We ran HSEsol on K₈Ba₈Nb₈TeS₃₁ [Pm] and found that its calculated band gap including spin-orbit coupling is 2.71 eV, its crystallographic density Dx is 3.40 g cm⁻³ and its decomposition energy ΔEd (compound minus competing phases) is 15 meV/atom.
We ran HSE06 on a random alloy of In0.927La0.073P [F-43m] and found that its calculated band gap including spin-orbit coupling is 1.43 eV and its calculated band-gap bowing is 2.45 eV.
When Hf5Ge4 [Pnma] is calculated with r2SCAN, the calculated band gap including spin-orbit coupling is 0.00 eV.
We ran HSE06 on Ba₃SrLa₂Te₆ [C2/m] and found that its calculated band gap including spin-orbit coupling is 0.00 eV.
We ran r2SCAN on Cu₆AuSi [P6̄m2] and found that its calculated band gap including spin-orbit coupling is 0.00 eV.
When YbCoGeH [P4/nmm] is calculated with r2SCAN, the calculated band gap including spin-orbit coupling is 0.00 eV.
We ran r2SCAN on Nb2AuZn [P21/m] and found that its calculated band gap including spin-orbit coupling is 0.00 eV.
We ran r2SCAN on Y₂PtAl [P2₁/m] and found that its calculated band gap including spin-orbit coupling is 0.00 eV.
When Sc6BiAs2P3 [C2/m] is calculated with r2SCAN, the calculated band gap including spin-orbit coupling is 0.00 eV.
When a configurationally random alloy of In₁.₅Lu₀.₅Si₂O₇ [C2/m] is calculated with HSE06, the calculated band gap including spin-orbit coupling is 4.95 eV, the calculated band-gap bowing is 1.15 eV and the bowing parameter with spin-orbit coupling is 1.39 eV.
We ran r²SCAN+rVV10 on TlCuSbSe₃ [P2₁/m] and found that its calculated band gap including spin-orbit coupling is 0.00 eV.
We ran HSE06 on W11MoO36 [Pmmm] and found that its calculated band gap including spin-orbit coupling is 1.55 eV.
We ran r2SCAN on Hf₄Rh₂In₅ [P2/m] and found that its calculated band gap including spin-orbit coupling is 0.00 eV.
We ran r²SCAN+rVV10 on CdBiSb [P1̄] and found that its calculated band gap including spin-orbit coupling is 0.00 eV.
When SrSn₂Sb₂ [R3̄m] is calculated with r²SCAN+rVV10, the calculated band gap including spin-orbit coupling is 0.00 eV.
When BaNiPtAl₅ [Imm2] is calculated with r2SCAN, the calculated band gap including spin-orbit coupling is 0.00 eV.